r²SCAN+D3(BJ) predicts that Mo2SSe3 [P21/m] has a conventional cell volume of 238.3 Å³, a number of atoms in the cell of 12 and a volume per atom of 19.85 Å³.
hybrid DFT (HSE06) gives Mg2SiS4 [I-42m] a conventional cell volume (14 atoms) of 329.0 Å³ and a volume per atom of 23.50 Å³.
MACE-MPA-0 (machine-learned potential) predicts that HfMoS3 [P21/m, No. 11] has a conventional cell volume (Z = 2) of 181.2 Å³.
DFT (LDA) predicts that HfV2B6 [P6/mmm, No. 191] has a conventional cell volume (Z = 1) of 74.66 Å³ and a volume per atom of 8.296 Å³.